Simulation summary

Mg2Mn3AlS8 (R-3m) was studied in revPBE (remark: doubtful: the run may have ended in a false, metastable or unconverged electronic or spin state; another spin order may be lower), where its magnetic moment equals 6.13 μB/formula unit.